crystal & symmetry & functional & remark & result \\
\hline
HfN$_{5}$Ta$_{2}$ & Cmcm & r2SCAN meta-GGA & - & shear modulus 75 GPa; tensile modulus 202 GPa \\
CrNpSe$_{4}$ & P2/m & r2SCAN+rVV10 & - & single-layer total magnetization 5 μB per formula unit; geometric thickness of one layer (without vdW radii) 3.18 Å; bulk layer spacing d 6.13 Å; shortest interlayer contact 3.68 Å \\
AlGaN (6.25% Al)/InGaN (12.5% In) heterojunction, pseudomorphic on GaN(10$\bar{1}$0) & - & HSE06 + SOC & this method failed a lab check: barrier for holes & barrier height for holes going from Al$_{0.0625}$Ga$_{0.9375}$N to In$_{0.125}$Ga$_{0.875}$N -0.188 eV \\
Ca5Au2Zn & I4/mcm & r2SCAN meta-GGA & - & avg. Bader vol. (Ca) 17.6 Å^3; avg. Bader vol. (Au) 41.4 Å^3; avg. Bader vol. (Zn) 57.2 Å^3 \\